Formula & Space group & Case & Theory & Cubic anharmonicity of the forces at classical thermal amplitudes as a percentage of the harmonic term & Four-phonon share of heat-carrying phonon scattering in per cent & Tunnelling contribution as a percentage of thermal conductivity \\
\hline
BeAl$_2$SiN$_4$ & I$\bar{4}$2m, tetragonal & at 300 K & r2SCAN & 11 & 2 & 0.00 \\
calcium pyroniobate (Ca$_2$Nb$_2$O$_7$) & C2/m, monoclinic & at 300 K & r2SCAN & 15 & 12 & 9 \\
KZn4Sb3O12 & R3 & at 600 K & r2SCAN & 22 & 12 & 18 \\
Ba$_2$MgZrSe$_5$ & Cmc2$_1$, orthorhombic & at 300 K & r²SCAN+rVV10 & 21 & 9 & 19 \\